Calculated properties

formula; space group; case; functional; remark; result
Sr₃Sc₂O₆; I4/mmm, tetragonal; interstitial O, in the growth environment that most promotes this defect; r²SCAN with HSE06 band edges; further charges may be stable; "formation energy with Fermi level at valence band top (charge 0) 0.92 eV; formation energy with Fermi level at valence band top (charge -2) 3.41 eV"
CdBeS2; I-42d; Cd on S's site, in the growth that favours it most; r²SCAN with HSE06 band edges; -; "formation energy with Fermi level at valence band top (charge +2) -1.15 eV; formation energy with Fermi level at valence band top (charge +1) 1.04 eV; formation energy with Fermi level at valence band top (charge 0) 3.55 eV; formation energy with Fermi level at valence band top (charge -1) 6.81 eV; formation energy with Fermi level at valence band top (charge -2) 10.29 eV; formation energy with Fermi level at valence band top (charge -3) 14.49 eV"
K₃Al₂As₃; P2₁/m, monoclinic; vacancy on the As sublattice, 2e site, x = 0.67, y = 0.25, z = 0.26, in the growth limit that most favours the defect; r²SCAN+rVV10 with HSE06 band edges; -; "formation energy with Fermi level at valence band top (charge +3) 0.09 eV; formation energy with Fermi level at valence band top (charge +1) -0.14 eV; formation energy with Fermi level at valence band top (charge 0) 1.39 eV; formation energy with Fermi level at valence band top (charge -1) 3.04 eV; formation energy with Fermi level at valence band top (charge -2) 5.13 eV; formation energy with Fermi level at valence band top (charge -3) 7.49 eV"
PbSe₂; Pa3̄, cubic; Br incorporated on the Se sublattice, in the growth environment that most promotes this defect; r²SCAN+rVV10 with HSE06 band edges; -; formation energy with Fermi level at valence band top (charge -1) 0.28 eV
YScO2Se; P21/m; Sc vacancy, in the growth that favours it most; r²SCAN with HSE06 band edges; -; "formation energy with Fermi level at valence band top (charge +3) 3.05 eV; formation energy with Fermi level at valence band top (charge -2) 6.38 eV; formation energy with Fermi level at valence band top (charge -3) 7.22 eV"
MgCdSn2As4; I-4; As vacancy, in the growth that favours it most; r²SCAN+rVV10 with HSE06 band edges; further charges may be stable; "formation energy with Fermi level at valence band top (charge 0) 1.72 eV; formation energy with Fermi level at valence band top (charge -1) 2.30 eV"
BaLaAgSe₂S; Cmcm, orthorhombic; Sr incorporated on the Ag sublattice, in the growth environment that most promotes this defect; r²SCAN+rVV10 with HSE06 band edges; -; "formation energy with Fermi level at valence band top (charge +1) 1.56 eV; formation energy with Fermi level at valence band top (charge 0) 3.82 eV"
MoS₂; P6₃/mmc, hexagonal; N incorporated on the S sublattice, in the growth environment that most promotes this defect; r²SCAN+rVV10 with HSE06 band edges; The perfect crystal gains by a distortion that a defect or a carrier set off in another calculation, so it is probably unstable at 0 K, and these numbers are for the undistorted form; "formation energy with Fermi level at valence band top (charge 0) 1.70 eV; formation energy with Fermi level at valence band top (charge -1) 2.23 eV"
HgBeSe₂; I4̄2d, tetragonal; La incorporated on the Hg sublattice, in the growth environment that most promotes this defect; r²SCAN with HSE06 band edges; further charges may be stable; "formation energy with Fermi level at valence band top (charge +1) 0.59 eV; formation energy with Fermi level at valence band top (charge -1) 4.31 eV"
delafossite AgScO₂; -; Sc-on-Ag antisite, in equilibrium with the competing phases the host would decompose into; r²SCAN with HSE06 band edges; -; "formation energy with Fermi level at valence band top (charge +2) 2.18 eV; formation energy with Fermi level at valence band top (charge +1) 4.17 eV; formation energy with Fermi level at valence band top (charge 0) 6.67 eV; formation energy with Fermi level at valence band top (charge -1) 10.05 eV; formation energy with Fermi level at valence band top (charge -2) 14.35 eV"
chalcopyrite CuGaSe₂; -; Ga-on-Cu antisite, in the growth environment that most promotes this defect; r²SCAN with HSE06 band edges; -; "formation energy with Fermi level at valence band top (charge +2) -0.21 eV; formation energy with Fermi level at valence band top (charge 0) 1.97 eV"
Ca₂HfZrO₆; P2₁/c, monoclinic; Er incorporated on the Ca sublattice, in the growth environment that most promotes this defect; r²SCAN with HSE06 band edges; further charges may be stable; "formation energy with Fermi level at valence band top (charge +1) -4.30 eV; formation energy with Fermi level at valence band top (charge 0) 1.21 eV"